DFT results

Crystal & Symmetry & Theory & S K-edge XLD [Mb] & BSE core-exciton binding energy of the first S K-edge peak [eV] \\
\hline
monoclinic S (sulfur) & C2/c & BSE on r2SCAN & 0.78 & 1.8 \\